PBEsol predicts that CoB in No. 187 has a conventional cell volume of 16.20 Å³ and a number of atoms in the cell of 2.

r²SCAN+rVV10 predicts that MgTeO3 in No. 182 has a conventional cell volume (20 atoms) of 292.8 Å³.

r²SCAN predicts that LaZnGa in No. 194 has a conventional cell volume (6 atoms) of 140.8 Å³.

r²SCAN+rVV10 predicts that Mn2Se2S in No. 166 has a conventional cell volume (hexagonal axes) of 295.9 Å³, a number of atoms in the cell of 15 and a volume per atom of 19.73 Å³.

r²SCAN+U predicts that NiSiO3 in No. 148 has a conventional cell volume (hexagonal axes) of 262.2 Å³, a number of formula units Z of 6 and a volume per atom of 8.740 Å³.

AM05 gives TaTi2InB in No. 123 a conventional cell volume of 79.72 Å³ and a number of formula units Z of 1.

MACE-MPA-0 (machine-learned potential) gives cubic ScN a conventional cell volume of 92.12 Å³ and a number of atoms in the cell of 8.

r²SCAN gives Cs2SeBr6 in Fm-3m a conventional cell volume (Z = 4) of 1288 Å³.

PET-OMAD-S+D3(BJ) (machine-learned potential) predicts that CdPbHg2Zn2S6 in P1 has a conventional cell volume (Z = 1) of 239.0 Å³.

r²SCAN predicts that BeCdZn2P4 in No. 4 has a conventional cell volume (Z = 2) of 276.0 Å³.

HSE06 gives Ca2Sn3As in Cm a conventional cell volume (Z = 4) of 647.9 Å³.

r²SCAN+rVV10 gives BaSr2MnSe4 in No. 63 a conventional cell volume of 958.7 Å³ and a number of formula units Z of 4.

LDA gives AlGaTe2 in No. 8 a conventional cell volume of 709.4 Å³ and a number of formula units Z of 6.

r²SCAN+D3(BJ) gives Hf2TiS3Se3 in No. 8 a conventional cell volume (Z = 2) of 408.0 Å³ and a volume per atom of 22.67 Å³.

Stillinger-Weber (force field) gives ordered ZnSe0.5Te0.5 in No. 1 a conventional cell volume (8 atoms) of 205.1 Å³.

r²SCAN gives K6Si2O7 in P21/c a conventional cell volume (30 atoms) of 508.5 Å³.

r²SCAN+U gives Na2CoGaO4 in No. 166 a conventional cell volume (hexagonal axes) of 233.8 Å³ and a number of formula units Z of 3.

PBE gives Li4YSbO6 in No. 5 a conventional cell volume of 258.5 Å³ and a number of formula units Z of 2.

PET-MAD-S 1.6 (machine-learned potential) predicts that LiCu in No. 166 has a conventional cell volume (hexagonal axes) of 72.78 Å³ and a number of atoms in the cell of 6.

r²SCAN gives GdTa2Ge2 in No. 139 a conventional cell volume (10 atoms) of 195.9 Å³ and a volume per atom of 19.59 Å³.

rigid-ion Morse (force field) gives NiO in No. 63 a conventional cell volume (Z = 4) of 73.69 Å³ and a volume per atom of 9.212 Å³.

r²SCAN+rVV10 gives Zn4P2S in No. 96 a conventional cell volume of 520.0 Å³, a number of formula units Z of 4 and a volume per atom of 18.57 Å³.

LDA gives rocksalt SrSe a conventional cell volume of 231.4 Å³ and a number of atoms in the cell of 8.

r²SCAN gives CaPd2Sb in No. 225 a conventional cell volume of 305.9 Å³, a number of atoms in the cell of 16 and a volume per atom of 19.12 Å³.

MACE-MPA-0+D3(BJ) (machine-learned potential) predicts that ordered Mg0.5Zn0.5O in No. 115 has a conventional cell volume (4 atoms) of 47.83 Å³.

PBEsol predicts that NbZr2CGe2 in I-4m2 has a conventional cell volume of 262.5 Å³ and a number of atoms in the cell of 12.

PBEsol predicts that LaCuO3 in P21/c has a conventional cell volume (20 atoms) of 294.6 Å³.

PET-MAD-S 1.6 (machine-learned potential) gives hexagonal-diamond Ge in No. 194 a conventional cell volume of 92.12 Å³ and a number of atoms in the cell of 4.

PET-OMAD-S (machine-learned potential) predicts that PbNb2O6 in No. 162 has a conventional cell volume (Z = 1) of 128.5 Å³.

EAM (force field) predicts that FeCo3Ni in No. 11 has a conventional cell volume (Z = 2) of 111.6 Å³.

PET-MAD-S 1.6 (machine-learned potential) predicts that α-quartz SiO2 has a conventional cell volume (Z = 3) of 113.8 Å³ and a volume per atom of 12.65 Å³.

PET-OMat-S+D3(BJ) (machine-learned potential) gives Hf3Si3N8 in Imm2 a conventional cell volume (Z = 2) of 316.0 Å³.